Simulation summary

With DFT-r2SCAN, we obtain for MnCo2Pt (Fm-3m) a crystal density of 11.77 g/cm3, a decomposition energy (negative if stable) of 222 meV per atom, an atomisation energy per atom of 4.75 eV/atom and a density of states at the Fermi level of 0.62 per eV per atom.
With r²SCAN+rVV10, we obtain for KZnSb (P63/mmc) a crystal density of 4.13 g/cm3, a decomposition energy (negative if stable) of -99 meV per atom and an atomisation energy per atom of 2.29 eV/atom.
Calculations on Si0.51B0.25Zn0.24O1.635 glass with r²SCAN+rVV10 (remark: a learned potential made the glass) yield a mass per unit volume of 2.687 g/cm3, an E-modulus of 49.198 GPa, a ⟨CN_cation⟩ of 3.696, an avg. bond length of 1.653 angstrom and a formation energy of -2.590 eV/atom.
With r²SCAN+rVV10, we obtain for KY2InSe4 (P2/m) a crystal density of 4.75 g/cm3, a decomposition energy (negative if stable) of 15 meV per atom and an atomisation energy per atom of 4.66 eV/atom.
Calculations on Si0.65Y0.27Al0.08OxNy glass (N/(N+O) = 0.2) with r²SCAN+rVV10 (remark: a learned potential made the glass) yield a volumetric mass density of 3.41 g/cm3.
With DFT-r2SCAN, we obtain for CsCl-type silver(I) fluoride (remark: elastically unstable) a crystal density of 7.99 g/cm3. In the lab, AgF (rock salt (B1), Fm-3m) shows a density of 7.076 g/cm³.
With DFT-r2SCAN, we obtain for Pb2SnMgSe4 (Pm) a crystal density of 5.698 g/cm3, a ⟨dNN⟩ of 2.683 angstrom, a cell length a of 7.369 angstrom, a b lattice parameter of 4.023 angstrom, a cell length c of 8.987 angstrom and a lattice angle β of the conventional cell of 107.2 degrees.
Calculations on Na4WSe4S (P-1) with DFT-r2SCAN yield a crystal density of 3.65 g/cm3, a decomposition energy (negative if stable) of 46 meV per atom and an atomisation energy per atom of 3.49 eV/atom.
With r²SCAN+rVV10, we obtain for ThB2C (Pmma) a crystal density of 8.92 g/cm3, a decomposition energy (negative if stable) of 11 meV per atom, an atomisation energy per atom of 7.23 eV/atom and a density of states at the Fermi level of 0.18 per eV per atom.
With r²SCAN+rVV10, we obtain for Si0.74Zr0.21B0.05OxNy glass (N/(N+O) = 0.19) (remark: a learned potential made the glass) a mass per unit volume of 3.040 g/cm3, an E-modulus of 98.778 GPa, a ⟨CN_cation⟩ of 4.285, an avg. bond length of 1.768 angstrom and a formation energy of -2.637 eV/atom.
Calculations on ordered Ba0.5Ca0.5TiO3 (I4mm) with r²SCAN+rVV10 yield a crystal density of 5.00 g/cm3, a decomposition energy (negative if stable) of 50 meV per atom and an atomisation energy per atom of 6.59 eV/atom.
With DFT-r2SCAN, we obtain for LaSc3InN5 (P1) a crystal density of 5.26 g/cm3, a decomposition energy (negative if stable) of 71 meV per atom, an atomisation energy per atom of 5.80 eV/atom and a density of states at the Fermi level of 0.17 per eV per atom.
With DFT-r2SCAN, we obtain for Mn3NiSi4 (R3) a crystal density of 6.09 g/cm3, a decomposition energy (negative if stable) of 37 meV per atom, an atomisation energy per atom of 4.46 eV/atom and a density of states at the Fermi level of 0.54 per eV per atom.
Calculations on Pd3Sb2Sn3 (R-3m) with DFT-PBEsol yield a crystal density of 9.066 g/cm3, a ⟨dNN⟩ of 2.865 angstrom, a cell length a of 6.845 angstrom, a cell length c of 12.45 angstrom and a mean bond length between the Sb site and its 6 nearest neighbours of 2.865 angstrom.
With DFT-r2SCAN, we obtain for MgMn7H6 (Fm-3m) a crystal density of 5.43 g/cm3, a decomposition energy (negative if stable) of 101 meV per atom, an atomisation energy per atom of 2.74 eV/atom and a density of states at the Fermi level of 0.22 per eV per atom.
Calculations on Ti3Os3SiP2 (P-62m) with r²SCAN+rVV10 yield a crystal density of 10.65 g/cm3, a decomposition energy (negative if stable) of -16 meV per atom, an atomisation energy per atom of 6.77 eV/atom and a density of states at the Fermi level of 0.56 per eV per atom.